r²SCAN, harmonic predicts that Ti3CN2 (space group Immm) has an upper-to-lower edge frequency ratio of the lowest phonon band gap (r2SCAN, 1 if no gap) of 1.23, a r2SCAN zero-point vibrational energy of 77.1 meV per atom and a harmonic vibrational entropy at 298 K from r2SCAN of 84.0 J/(mol K). r²SCAN predicts that Ca16Mg12Ga (space group Cm) has a convex hull distance ΔE_hull of 70 meV per atom, a cohesive energy (E_coh) of 2.01 eV atom⁻¹, a DOS at the Fermi level of 0.78 per eV per atom, a γ_bare of 53.1 mJ/(mol K²) and a mass density of 1.78 g cm⁻³.